DFT results

WC run on InAlPAs [P3m1] finished: unit cell volume = 96.46 Å³, number of formula units Z = 1
BLYP run on tetragonal CeC2 [I4/mmm] finished: unit cell volume (6 atoms) = 97.02 Å³
MACE-MPA-0 (machine-learned potential) run on U2Ir2In [P4/mbm] finished: unit cell volume = 209.1 Å³, number of atoms in the cell = 10
r2SCAN+D4 run on Ag3In2GaO6 [C2/m] finished: unit cell volume (Z = 2) = 327.0 Å³
r2SCAN meta-GGA run on CdTe [Pmmn] finished: unit cell volume (Z = 6) = 458.5 Å³
r2SCAN meta-GGA run on RbOH [P4/nmm] finished: unit cell volume = 94.56 Å³, number of formula units Z = 2, volume per atom = 15.76 Å³
r2SCAN meta-GGA run on Fe2GaAl [I4/mmm] finished: unit cell volume = 102.9 Å³, number of atoms in the cell = 8
optB88-vdW run on Y2ScAl6 [P6/mmm] finished: unit cell volume (Z = 1) = 182.3 Å³